Calculated properties

| formula | space group | case | method | remark | ΔH_f [eV per atom] |
|---|---|---|---|---|---|
| FeCo5 | P-62m | - | DFT-PBEsol | - | 0.0 |
| monoclinic PbThRb2S4 | P2/m | - | PBEsol+SOC | doubtful: it includes the strain energy of another functional's geometry | -1.4 |
| Cd2SiO4 | Fddd | - | vdW-DF-cx | - | -1.9 |
| triclinic MoV2Se6 | P-1 | P-1 configuration | HSE06+D3(BJ) | doubtful: it includes the strain energy of another functional's geometry | -0.7 |